{"formula": "HgBe3S3Se", "sg": "R3m", "xc": "r2SCAN", "cell volume (hexagonal axes) [Å³]": 422.7, "number of formula units Z": 3}
{"formula": "NaAlSbH", "sg": "P63mc", "xc": "PET-OMat-S (machine-learned potential)", "cell volume (8 atoms) [Å³]": 182.6}
{"formula": "magnesium rhodium phosphide MgRh6P4", "sg": "P-6m2", "xc": "PBEsol", "cell volume (Z = 1) [Å³]": 148.8}
{"formula": "tin silicide SnSi3", "sg": "P-4m2", "xc": "SCAN", "cell volume [Å³]": 92.92, "number of formula units Z": 1}
{"formula": "bismuth tantalum oxide Bi3TaO7", "sg": "P-1", "xc": "r2SCAN+rVV10", "cell volume [Å³]": 666.2, "number of formula units Z": 4}
{"formula": "lithium niobate-type magnesium titanium trioxide", "xc": "r2SCAN+U", "cell volume (hexagonal axes, Z = 6) [Å³]": 306.0}
{"formula": "La3Y3InGa2Ge3", "sg": "C2", "xc": "PBEsol", "cell volume [Å³]": 606.6, "number of formula units Z": 2}
{"formula": "intermetallic UCoGa5", "sg": "P4/mmm", "xc": "r2SCAN+rVV10+SOC", "cell volume [Å³]": 115.9, "number of formula units Z": 1, "volume per atom [Å³]": 16.56}
{"formula": "Cs2RbCuF6", "sg": "Fm-3m", "xc": "r2SCAN", "cell volume (Z = 4) [Å³]": 757.6, "volume per atom [Å³]": 18.94}
{"formula": "Al4As3P", "sg": "P-43m", "xc": "PBEsol", "cell volume (8 atoms) [Å³]": 178.6, "volume per atom [Å³]": 22.32}
{"formula": "NaAg2CuI4", "sg": "P-42m", "xc": "r2SCAN", "cell volume [Å³]": 280.4, "number of formula units Z": 1}
{"formula": "intermetallic ZrTaRu2", "sg": "P4/mmm", "xc": "SevenNet-0 (machine-learned potential)", "cell volume (4 atoms) [Å³]": 67.70}